DFT results

Rh2In3 (P-3m1) by r2SCAN => volume of the unit cell (Z = 1) 95.80 Å³
FrRb2Br3 (P-3m1) by PBEsol => cell volume V 258.0 Å³, number of formula units Z 1
β-Zr2N2S by PBEsol (remark: doubtful) => unit cell volume 142.4 Å³, number of formula units Z 2
SnSi7 (R3) by PBE => unit-cell volume (hexagonal axes) 477.2 Å³, number of formula units Z 3
Mg6RhAl2 (P-62m) by r2SCAN => volume of the conventional unit cell (Z = 1) 172.1 Å³
CoRuNi3Si10 (Imm2) by PBEsol => volume of the conventional unit cell (Z = 2) 395.4 Å³, volume per atom 13.18 Å³
V3Co2 (C2/c) by r2SCAN+rVV10 => volume of the unit cell (20 atoms) 236.4 Å³
TaAuAl (P4/nmm) by r2SCAN+SOC => unit cell volume (6 atoms) 101.8 Å³, volume per atom 16.97 Å³
Ag3Sn5 (Pmmm) by PET-MAD-S 1.6 (machine-learned potential) => unit cell volume 184.2 Å³, number of atoms in the cell 8, volume per atom 23.03 Å³
C12H12N2Te2 (P-1) by rVV10 => volume of the conventional unit cell 315.4 Å³, number of formula units Z 1
stannite-type Cu2CdSnSe4 by PET-OMAD-S (machine-learned potential) => unit-cell volume (16 atoms) 383.8 Å³
BaIrGe3 (I4mm) by vdW-DF-C09 => volume of the conventional unit cell (10 atoms) 212.8 Å³
TaIr2 (Fd-3m) by SevenNet-l3i5 (machine-learned potential) => cell volume V 381.6 Å³, number of atoms in the cell 24, volume per atom 15.90 Å³
bcc Ag by PET-OMat-S (machine-learned potential) => unit cell volume (2 atoms) 35.81 Å³
LaTaO4 (C2/c) by r2SCAN => conventional cell volume (24 atoms) 331.7 Å³
Mn3Fe4Co8Ga (P4/mmm) by r2SCAN => unit cell volume 184.2 Å³, number of atoms in the cell 16, volume per atom 11.51 Å³
Hf7Mo (P4/mmm) by r2SCAN => volume of the conventional unit cell (8 atoms) 168.2 Å³
ordered Zn0.75Cd0.25Se (Amm2) by PET-MAD-S 1.6 (machine-learned potential) => unit-cell volume (16 atoms) 406.7 Å³
C6H10MnN8O (P-1) by r2SCAN+rVV10 => unit-cell volume (Z = 2) 500.8 Å³
TiCrSi (P-62m) by r2SCAN => unit cell volume (9 atoms) 124.6 Å³
KNa2P (Pmmn) by PBEsol => unit-cell volume (8 atoms) 220.4 Å³
SrAl2Si2 (P-3m1) by PBEsol => volume of the unit cell 110.6 Å³, number of atoms in the cell 5, volume per atom 22.11 Å³
Pt3In7 (Im-3m) by r2SCAN => unit cell volume 861.9 Å³, number of atoms in the cell 40, volume per atom 21.55 Å³
CrTiF8 (P-1) by r2SCAN+U+rVV10 => unit cell volume 121.0 Å³, number of atoms in the cell 10
TaVO5 (Pmm2) by MACE-MPA-0+D3(BJ) (machine-learned potential) => unit cell volume (Z = 2) 184.9 Å³, volume per atom 13.21 Å³
K2Li4BiAs (Pmm2) by Hartree-Fock => unit cell volume (Z = 1) 229.1 Å³, volume per atom 28.64 Å³
fluorite-type CoSi2 by AM05 => unit cell volume (Z = 4) 149.1 Å³
TiNbC2 (R-3m) by PBEsol => conventional cell volume (hexagonal axes) 125.6 Å³, number of formula units Z 3
HfVSe2Te2 (P-3m1) by rev-vdW-DF2 => cell volume V (Z = 1) 145.9 Å³
Pa3UN7 (Cmcm) by r2SCAN => cell volume 623.0 Å³, number of formula units Z 4, volume per atom 14.16 Å³
RbIrTe2 (P-3m1) by MS2 => unit cell volume (4 atoms) 116.3 Å³
L21 Au2MnIn by r2SCAN => cell volume (Z = 4) 288.0 Å³